Simulation summary

crystal; symmetry; functional; result
ordered In₀.₇₅Ga₀.₂₅Se₀.₇₅S₀.₂₅; R3m; DFT (LDA); "unit-cell volume (hexagonal axes) 630.3 Å³; number of atoms in the cell 24; volume per atom 26.26 Å³"
ordered YIn₀.₅Ga₂.₅; I4/mmm; DFT-PBE; "unit-cell volume 330.0 Å³; number of atoms in the cell 16"
Mg2MnRhAs2; Ibam; DFT-r2SCAN; unit-cell volume (Z = 4) 408.5 Å³
Cs₃KPd; Pm3̄m; DFT-PBE; unit-cell volume (Z = 1) 358.9 Å³
Sc₃Al₂B₂; Cmmm; DFT-r2SCAN; "unit-cell volume (Z = 2) 211.4 Å³; volume per atom 15.10 Å³"
Hf18Rh2Bi7; P-62m; DFT-r2SCAN; unit-cell volume (Z = 1) 599.4 Å³
TiNbN₂; P4/mmm; PET-OMAD-S (machine-learned potential); unit-cell volume (Z = 1) 39.88 Å³
Mg₆Se₂STe₃; P6̄2m; PET-OMAD-S (machine-learned potential); unit-cell volume (12 atoms) 270.4 Å³